Calculated properties

- RuRh3Co2 intermetallic (#156): rSCAN (remark: another spin order may be lower) magnetic moment per formula unit 4.80 μB
- ScMnFeGe2 (I-4m2): DFT (r2SCAN) magnetic moment per formula unit 5.2 μB
- Mn6CoGe6 (P6/mmm): DFT (r2SCAN) magnetic moment per formula unit 16.26 μB
- UNi4P2 (P42/mnm): DFT (r2SCAN) magnetic moment per formula unit 0.00 μB
- bismuth rhodium oxide (BiRhO3) (#87): DFT (r2SCAN) magnetic moment per formula unit 0.00 μB
- indium rhodium plutonium oxide (InRhPuO6) (#163): r2SCAN+U magnetic moment per formula unit 0.00 μB
- scandium nitride (Sc2N) (#166): rev-vdW-DF2 magnetic moment per formula unit 0.00 μB
- barium manganese fluoride (BaMnF4) (#36): DFT (PBE) magnetic moment per formula unit 0.00 μB
- Cs3TaO8 (#121): hybrid DFT (HSE06) magnetic moment per formula unit 0.00 μB
- MnB2VO6 (#148): vdW-DF-C09 (remark: other calculations of this phase find no net moment) magnetic moment per formula unit 6.0 μB
- scandium aluminum nitride (ScAlN2) (#156): hybrid DFT (HSE06) magnetic moment per formula unit 0.00 μB
- LaThAl4 intermetallic (#191): DFT (r2SCAN) magnetic moment per formula unit 0.00 μB
- Hf3KO5N (#26): DFT (PBE) magnetic moment per formula unit 0.00 μB
- Cs3AsS3 (#198): HSEsol magnetic moment per formula unit 0.00 μB
- strontium chromium neptunium oxide (Sr2CrNpO6) (#87): r2SCAN+U magnetic moment per formula unit 0.00 μB
- H12CuPbN2O6 (#2): r2SCAN+D3(BJ) (remark: another spin order may be lower) magnetic moment per formula unit 1.00 μB